Computed values

## hcp Y in No. 194
AM05 results
softest optical mode frequency at q = 0 (negative if unstable): 88.52 cm^-1

## NaNiTc₂O₆ in No. 12
r2SCAN+U results
E_form: -1.59 eV per atom

## SrAg₅ in No. 191
DFT (PBE) results
magnetic moment per atom: 0.00 μB per atom

## ordered RuGe₀.₅Si₀.₅ in No. 225
DFT (PBEsol) results
atomic volume: 12.9 A^3/atom